{"formula": "tetragonal IrPt12Ga3", "sg": "P4/mmm, No. 123", "xc": "SevenNet-0 (machine-learned potential)", "ΔHf [eV atom⁻¹]": -0.3}
{"formula": "orthorhombic LaAgAu", "sg": "Immm, No. 71", "xc": "DFT (r2SCAN)", "ΔHf [eV atom⁻¹]": -0.6}
{"formula": "triclinic Cr7N", "sg": "P-1, No. 2", "xc": "DFT (r2SCAN)", "ΔHf [eV atom⁻¹]": -0.1}
{"formula": "monoclinic Tl2Hg3Te4", "sg": "C2/c, No. 15", "xc": "PBE0", "ΔHf [eV atom⁻¹]": -0.3}
{"formula": "monoclinic InAl2GaSb3As", "sg": "Pm, No. 6", "xc": "hybrid DFT (HSE06)", "remark": "doubtful: it includes the strain energy of another functional's geometry", "ΔHf [eV atom⁻¹]": -0.3}
{"formula": "orthorhombic Nb2MoO8", "sg": "Cmm2, No. 35", "xc": "hybrid DFT (HSE06)", "ΔHf [eV atom⁻¹]": -2.5}
{"formula": "trigonal Ba2Zn6In", "sg": "P-3m1, No. 164", "xc": "DFT (r2SCAN)", "ΔHf [eV atom⁻¹]": -0.2}
{"formula": "orthorhombic V2H", "sg": "C222, No. 21", "xc": "DFT (r2SCAN)", "ΔHf [eV atom⁻¹]": -0.2}
{"formula": "rhombohedral Y3Ni8Cu", "sg": "R3m, No. 160", "xc": "DFT (r2SCAN)", "ΔHf [eV atom⁻¹]": -0.3}
{"formula": "mullite-type Bi2Fe4O9", "xc": "r²SCAN+U", "ΔHf [eV atom⁻¹]": -1.6}
{"formula": "CsScPuBr6", "sg": "C2", "xc": "r²SCAN+rVV10", "ΔHf [eV atom⁻¹]": -1.9}
{"formula": "trigonal Ti5VC3N3", "sg": "P3m1, No. 156", "xc": "PET-MAD-S 1.6 (machine-learned potential)", "ΔHf [eV atom⁻¹]": -1.5}